Computed values

GeNb2GaSb2 (space group P-4m2) by PBEsol => DOS near E_F (about ±0.4 eV) 0.366 states/eV per atom, maximum phonon frequency at Γ (simulation cell) 257.3 cm^-1
ruthenium cobalt nickel silicide (RuCoNi2Si8) (space group R-3m), pressurized to 12 GPa by LDA => DOS near E_F (about ±0.4 eV) 0.246 states/eV per atom
niobium tin carbide (Nb4SnC3) (space group P6_3/mmc) by PBEsol => DOS near E_F (about ±0.4 eV) 0.405 states/eV per atom
Ca2PdAl3 intermetallic (space group R-3m) by HLE17 => DOS near E_F (about ±0.4 eV) 0.499 states/eV per atom
SnGe14C (space group P3m1), V_C[0], periodic cell with 64 atoms by LDA => DOS near E_F (about ±0.4 eV) 0.119 states/eV per atom
SrMg2Rh2 intermetallic (space group P4/mbm), Sr_Mg[0], periodic cell with 30 atoms by r2SCAN => DOS near E_F (about ±0.4 eV) 0.387 states/eV per atom
zinc gallium nitride (ZnGa3N4) (space group P-43m) by PBEsol => DOS near E_F (about ±0.4 eV) 0.441 states/eV per atom, maximum phonon frequency at Γ (simulation cell) 654.2 cm^-1, excess enthalpy over a mechanical mixture of F-43m ZnN and F-43m GaN 18.95 meV per atom
tungsten molybdenum tin sulfide (WMo2SnS8) (space group P-6m2), N_S (site 1 of 4), 1 in every 24 substituted by rVV10 => DOS near E_F (about ±0.4 eV) 0.135 states/eV per atom